Simulation summary

Bi2BaNa4 (R-3m, #166) was studied in HSE, where its minimum optical phonon frequency ω_min at the Γ point (imaginary modes negative) equals 43.30 cm⁻¹.

Within r²SCAN, LiHg2AlSe4 (I-4) (+2% biaxial strain in the (110) plane) is found to have a minimum optical phonon frequency ω_min at the Γ point (imaginary modes negative) of 27.27 cm⁻¹.

AlB2-type hafnium diboride (uniaxial [11-20] strain of -1.5%) was studied in rev-vdW-DF2, where its minimum optical phonon frequency ω_min at the Γ point (imaginary modes negative) equals 434.1 cm⁻¹.

Au2N2C2SO (Pm) was studied in PET-OMat-S+D3(BJ) (machine-learned potential), where its minimum optical phonon frequency ω_min at the Γ point (imaginary modes negative) equals 63.79 cm⁻¹.